{"compound": "(10-12)-oriented As2Mg2Zn surface", "space_group": "P3m1", "method": "r2SCAN+rVV10", "surface energy [J/m²]": 0.77}
{"compound": "ScReAl", "space_group": "Imma", "system": "(013) surface", "method": "r²SCAN", "surface energy [J/m²]": 2.05}
{"compound": "(011)-oriented AuBi2O7Pt surface", "space_group": "Imma", "method": "r²SCAN", "surface energy [J/m²]": 0.56}
{"compound": "BaNiGe2", "space_group": "R-3m", "system": "(10-10) surface, 11.7 Å film", "method": "HSE06", "remark": "doubtful: it includes the strain energy of another functional's geometry", "surface energy [J/m²]": 0.86}
{"compound": "(001)-oriented Ba2Bi surface", "space_group": "I4/mmm", "system": "outermost layer Ba, subsurface Bi", "method": "r2SCAN+rVV10", "surface energy [J/m²]": 0.43}
{"compound": "Al2(SO4)(OH)3Cl·6H2O", "space_group": "C2/c", "system": "(010) surface, ending in 2 H over 2 O", "method": "r2SCAN+rVV10", "surface energy [J/m²]": 0.30}
{"compound": "CaMgGa3", "space_group": "I-4m2", "system": "(100) surface, 8.5 Å film", "method": "r²SCAN", "surface energy [J/m²]": 0.94}
{"compound": "(10-11)-oriented AcB2C surface", "space_group": "R-3m", "method": "r²SCAN", "surface energy [J/m²]": 1.08}
{"compound": "(10-14)-oriented KO2Y surface", "space_group": "R-3m", "system": "outermost layer O, subsurface KY", "method": "r²SCAN", "surface energy [J/m²]": 0.68}
{"compound": "(11-20)-oriented β-MoSi2 surface", "space_group": "P6222", "method": "r²SCAN", "surface energy [J/m²]": 2.18}
{"compound": "(010)-oriented CoFe4 surface", "space_group": "Fmmm", "system": "film thickness 4.0 Å", "method": "optB88-vdW", "remark": "doubtful: it includes the strain energy of another functional's geometry", "surface energy [J/m²]": 2.79}
{"compound": "stannite Cu2CdSiTe4", "space_group": "I-42m", "system": "(001) surface, ending in half a plane of Cu over 2 Te", "method": "r2SCAN+rVV10", "surface energy [J/m²]": 0.45}